DFT results

When Nb₄MoAl (P4/mmm, #123) is calculated with OFR2, the calculated band gap is 0.00 eV.
When Rh₃CuZn₄ (I4/mmm, #139) is calculated with DFT (r2SCAN), the electrons per atom (filled shells, Rh 4d) is 8.8, the band centre from the Fermi level (filled shells, Rh 4d) is -2.15 eV, the electrons per atom (filled shells, Cu 3d) is 9.8, the band centre from the Fermi level (filled shells, Cu 3d) is -3.05 eV, the electrons per atom (filled shells, Zn 3d) is 10 and the band centre from the Fermi level (filled shells, Zn 3d) is -7.08 eV.
When Ti₃NbV₈ (R3m, #160) is calculated with DFT (r2SCAN), the states at the Fermi level per eV per atom of its element (Ti 3d) is 1.75, the states at the Fermi level per eV per atom of its element (Nb 4d) is 0.80 and the states at the Fermi level per eV per atom of its element (V 3d) is 1.47.
When BaSc₂(P₂O₇)₂ (P1̄, #2) is calculated with DFT (r2SCAN), the mean on site force constant (Ba) is 63 N/m, the mean on site force constant (Sc) is 278 N/m, the mean on site force constant (P) is 1028 N/m and the mean on site force constant (O) is 363 N/m.
We ran r2SCAN + spin-orbit coupling on Zr₂MnIr₃ (R3̄m, #166) and found that its orbital moments (spins along [0.50 1 −0.33], Mn) is 0.053 μB, its orbital moments (spins along [0.50 1 0.45], Zr) is 0.000 μB and its orbital moments (spins along [0.50 1 0.45], Mn) is 0.050 μB.
We ran DFT (r2SCAN) on Ir₂Ga (P2/m, #10) and found that its volume is 14.1 Å³/atom.
When TiIn₂ (Cmmm, #65) is calculated with DFT (r2SCAN), the permittivity at 633 nm (ε1) is 3.6 and the permittivity at 633 nm (ε2) is 23.
We ran DFT (r2SCAN) on MgPtO₂ (Cmmm, #65) and found that its absorption of a small sphere in water (400 to 700 nm) is 35 μm²/μm³ and its absorption of a small sphere in water (700 to 1350 nm) is 5.3 μm²/μm³.
We ran r2SCAN+rVV10 on Cd2Sb2Se3S2 (R3m) and found that its net moment is 0.00 μB/atom.
We ran r2SCAN+U on ZnMnCr₂O₆ (R3, #146) (absolute temperature 600 K) and found that its lattice thermal conductivity (a) is 6.1 W/(m K), its lattice thermal conductivity (b) is 6.1 W/(m K) and its lattice thermal conductivity (c) is 5.5 W/(m K).
We ran r2SCAN0 on Li2YbErF8 (I-4) (remark: 4f moments left out) and found that its net moment is 0.25 μB/atom.
When Ca2La4Sn2CN (I4/mmm) is calculated with SCAN+rVV10, the density of states within about 0.4 eV of the Fermi level is 0.313 states/eV per atom.